First-principles data

crystal & symmetry & theory & result \\
\hline
Mn1 Ti1 V2 & Immm & r2SCAN+rVV10 & unit cell volume (8 atoms) 104.6 Å³; volume per atom 13.07 Å³ \\
ordered In$_{0.75}$Ga$_{0.25}$P & P3m1 & DFT-r2SCAN & unit cell volume (8 atoms) 195.0 Å³; volume per atom 24.38 Å³ \\
As2 Pd1 & C2/c & PET-OMAD-S (machine-learned potential) & unit cell volume 234.9 Å³; number of formula units Z 4 \\
ordered SrZr$_{0.5}$Ti$_{0.5}$O$_{3}$ & Fm-3m & MACE-MPA-0 (machine-learned potential) & unit cell volume 538.5 Å³; number of atoms in the cell 40; volume per atom 13.46 Å³ \\
Mo1 Ni3 Zn2 & P4/mmm & DFT-PBEsol & unit cell volume (Z = 1) 71.36 Å³ \\
MgGa2SiN4 & Pmn21 & r2SCAN+rVV10 & unit cell volume 174.7 Å³; number of atoms in the cell 16 \\
Al5 Ga1 P6 & P-4m2 & r2SCAN+rVV10 & unit cell volume (Z = 1) 244.1 Å³ \\
Al1 B1 Sb2 & R3m & DFT-PBE & unit cell volume (hexagonal axes) 290.7 Å³; number of formula units Z 3 \\
Pt3 S1 Se4 Te1 & Cm & DFT (LDA) & unit cell volume (18 atoms) 365.4 Å³; volume per atom 20.30 Å³ \\
Au2 Er1 Sn1 & I4/mmm & HSE12s & unit cell volume 169.7 Å³; number of formula units Z 2; volume per atom 21.22 Å³ \\
Be2 Mo1 N4 Zn1 & Pc & DFT-r2SCAN & unit cell volume 157.0 Å³; number of atoms in the cell 16 \\
Gd1 H6 Li1 Rb2 & Fm-3m & DFT-r2SCAN & unit cell volume 678.0 Å³; number of formula units Z 4; volume per atom 16.95 Å³ \\
BaSrMn2O6 & P63/mmc & r2SCAN+U & unit cell volume (20 atoms) 245.0 Å³ \\
N1 S1 Y2 & R3m & AM05 & unit cell volume (hexagonal axes) 208.5 Å³; number of formula units Z 3 \\
V$_{2}$CAs MAX phase & - & RPBE & unit cell volume 97.20 Å³; number of formula units Z 2; volume per atom 12.15 Å³ \\
Hf1 V5 & Cmmm & HSE12s & unit cell volume (12 atoms) 175.8 Å³ \\